Within PET-OMAD-S (machine-learned potential), Na4CdHgSn2Se8 (P-42m) is found to have a volume of the unit cell of 392.4 Å³ and a number of atoms in the cell of 16.
C14H10N4O4 (P-1) was studied in r2SCAN+rVV10, where its volume of the unit cell (Z = 1) equals 318.9 Å³.